film of FeMo on amorphous Al2O3 | r2SCAN with HSE06 band edges (remark: a learned potential made the glass; doubtful) | p-SBH: 4.193 eV
BaCa5Te6 (C2/m), tellurium vacancy (V_Te), Wyckoff 8j, (x, y, z) = (0.24, 0.33, 0.74), defect E_f minimized over growth conditions | r2SCAN+rVV10 with HSE06 band edges (remark: further charges may be stable) | E_form at the VBM (q = +2): -2.42 eV | E_form at the VBM (q = +1): -1.23 eV | E_form at the VBM (q = 0): 0.80 eV
NaMg2IO6 (Pnnm) | DFT (r2SCAN) | compression modulus: 117 GPa
SnZnTeSe (P3m1) | r2SCAN+rVV10 | hole effective mass (harmonic mean over directions): 0.423 m_e
Sr3MgTa2O9 (P-3m1) | DFT (r2SCAN) | elastic shear modulus: 94.7 GPa | Young modulus: 236 GPa | Poisson ratio: 0.25 | ρ_calc: 6.84 g/cm3 | bulk modulus −V(∂P/∂V): 155 GPa | universal elastic anisotropy index: 0.01
Mn6FeRh(210) (P4/mmm) | DFT (r2SCAN) | surface formation energy: 2.16 J m-2
Ni5Cu (P-6m2), (0001) in-plane biaxial strain of +0.75% | vdW-DF2 | theoretical band gap Eg: 0.00 eV
In3Ga3SSe5, lead atom occupying a gallium lattice site (Pb_Ga) (next to 1 In, 2 S and 1 Se) in a sheet, 1 in every 9 substituted | DFT (r2SCAN) | unit cell dimension a: 3.927 Å | lattice parameter b: 20.26 Å | thickness between the outermost atoms: 5.728 Å | mean distance between the dopant and its 4 nearest neighbours: 2.816 Å | relative change in area per atom: 2.171 %
Cs2CdS2 (Ibam), (010) in-plane biaxial strain of -0.8% | MS1 | V/N: 35.8 Å³ per atom
Ni2GeO4 (Fd-3m), P = 12 GPa | hybrid DFT (HSE06) | wavenumber of the lowest-lying optical phonon at the Brillouin zone centre (negative if imaginary): 175.7 1/cm
HgP2 (P6_3/mmc) | r2SCAN+rVV10 | distance between nearest phosphorus atoms: 2.25 Å | distance between nearest mercury atoms: 3.26 Å
r-BN, temperature: 300, bands: hse06, carriers: holes, doping: 19 | strained cells' levels (r2SCAN, without spin-orbit coupling) | deformation potential constant for holes: 2.6 eV
NaBa3TaO6 (R-3c) | DFT (r2SCAN) | √⟨u²⟩ per Cartesian component for Na at 298 K: 0.108 Å | √⟨u²⟩ per Cartesian component for Ba at 298 K: 0.085 Å | √⟨u²⟩ per Cartesian component for Ta at 298 K: 0.065 Å | √⟨u²⟩ per Cartesian component for O at 298 K: 0.095 Å
Ti2Pt2InSb (I-42d) | DFT (r2SCAN) | frequency of the strongest IR mode: 213 1/cm | integrated intensity of the strongest infrared absorption band: 747 km/mol | sum of IR intensities: 1641 km/mol | ωLO,max: 263 1/cm
Y6RuI10 (P-1) | r2SCAN+rVV10 | average QTAIM atomic volume of Y: 17.1 Å³ | average QTAIM atomic volume of Ru: 38.2 Å³ | average QTAIM atomic volume of I: 48.2 Å³
HfZrSi2O8 (I-4), (001) in-plane biaxial strain of -2.4% | DFT-PBEsol | V/N: 9.5 Å³ per atom
Ba3Ag3Zn (C2/m) | DFT (r2SCAN) | ρ_calc: 5.72 g/cm3 | E_compound − E_competing phases: 15 meV atom⁻¹ | cohesive energy per atom: 2.57 eV per atom | density of states at the Fermi level: 0.64 per eV per atom
NiAgAl3(11-20) (R3m), film thickness 7.1 Å | DFT (LDA) (remark: doubtful: it includes the strain energy of another functional's geometry) | surface formation energy: 1.34 J m-2
MnCoCuGa (F-43m) | DFT (r2SCAN) | λ_dip (reflectance): 440 nm | dip reflectivity R_dip: 30 %
FeAuF6 (R-3), (10-10) in-plane biaxial strain of +0.8% | hybrid DFT (HSE06) | wavenumber of the lowest-lying optical phonon at the Brillouin zone centre (negative if imaginary): 81.38 1/cm
AgBS2 (R3c), silver vacancy (V_Ag), in the growth environment that most promotes this defect | r2SCAN with HSE06 band edges (remark: further charges may be stable) | E_form at the VBM (q = -1): 1.50 eV
RbKCoO3 (P2_1/m) | DFT (r2SCAN) | mean atomic spin moment of cobalt including its induced spin density: 2.9 Bohr magnetons
Ba2CaAl2P4 (C2/m), temp. 600 K | r2SCAN+rVV10 | median group speed of heat-carrying modes in the direction of poorest heat conduction: 2.1 km/s | τ_median of heat carriers along the axis of smallest κ: 10 ps
KLiPbF6 (P-31c) | DFT (r2SCAN) | CBM effective mass: 1.30 m_e